| crystal | space group | functional | formation energy per atom [eV atom⁻¹] | experiment |
|---|---|---|---|---|
| NaAlSi2P4 | I-4 | r²SCAN | -0.3 | - |
| tetragonal BrClCs₂F₂ | I4mm, no. 107 | r²SCAN | -2.0 | - |
| hexagonal Ba₂IPt₂ | P6₃/mmc, no. 194 | r2SCAN+rVV10 | -1.2 | - |
| MgAl2Se4 | P-3m1 | HSEsol | -1.1 | - |
| monoclinic AgO | P2/m, no. 10 | r²SCAN | -0.1 | Ag2O2 (P21/c): formation enthalpy = -5.8 kcal/mol (298 K) |
| orthorhombic ClCrCsO₃ | Pnma, no. 62 | r²SCAN | -1.9 | - |
| rhombohedral AuLaO₂ | R3̄m, no. 166 | HSE06 | -2.3 | - |
| NaGeBr3 | Cmcm | r2SCAN+rVV10 | -1.0 | - |
| rhombohedral MnNb₂O₆ | R3, no. 146 | PBE | -2.4 | - |
| trigonal Br₂H₂Hf | P3̄m1, no. 164 | optB86b-vdW | -0.8 | - |
| SrCu2O4 | Ibam | r²SCAN | -1.5 | - |
| tetragonal Ga₄Pt | P4/mmm, no. 123 | r²SCAN | -0.3 | - |
| NaMgSb | Pnma | r²SCAN | -0.7 | - |
| La2Co2Ni2P3 | I-4m2 | r²SCAN | -0.9 | - |
| Y3BCF | P-3m1 | r²SCAN | -1.3 | - |
| tetragonal Cd₅Cs₄Cu₂Se₈ | P4̄2m, no. 111 | r2SCAN+rVV10 | -0.9 | - |
| orthorhombic CVW | Pmn2₁, no. 31 | r²SCAN | -0.4 | - |
| L12 Ir₃Nb | - | PBEsol | -0.6 | - |
| trigonal CCl₂La₂ | P3̄m1, no. 164 | PBE | -1.3 | - |
| tetragonal BaSb₆Sr | P4/mmm, no. 123 | PBEsol | -0.5 | - |
| trigonal BaBi₂Mn₂ | P3̄m1, no. 164 | r²SCAN | -0.5 | - |
| monoclinic Br₄CdTl₂ | P2₁, no. 4 | r2SCAN+rVV10 | -1.0 | - |
| rhombohedral F₃Mn | R3̄, no. 148 | r2SCAN+U+rVV10 | -2.7 | F3Mn (C2/c): formation enthalpy = -256 kcal/mol (298 K, mass spectrometry and calorimetry) |
| trigonal As₄SnTe₄ | P3̄m1, no. 164 | r2SCAN+rVV10 | 0.0 | - |